Simulation summary

compound, symmetry, functional, remark, formation energy [eV per atom]
monoclinic Pt3 Rh3 V2, "Pm, monoclinic", r2SCAN meta-GGA, -, -0.48
tetragonal Fe1 Rh5 Ti4, "P4/mmm, tetragonal", r2SCAN meta-GGA, -, -0.69
monoclinic Ba2 Mn3 O18 Se6, "P2₁/c, monoclinic", r2SCAN+U, -, -1.64
tetragonal Hg4 Mg1 O5, "I4/m, tetragonal", DFT (PBEsol), -, -0.70
tetragonal Al1 B1 Co1, "P4/nmm, tetragonal", MS-PBEl, doubtful: it includes the strain energy of another functional's geometry, -0.28
tetragonal Au1 Cd1 N1 Ni2, "P4/mmm, tetragonal", HSE06 hybrid DFT, -, 0.16
Hf₂TlC MAX phase, -, r2SCAN meta-GGA, -, -0.73
monoclinic Mg4 S6 Si1, "Cc, monoclinic", r2SCAN meta-GGA, -, -1.41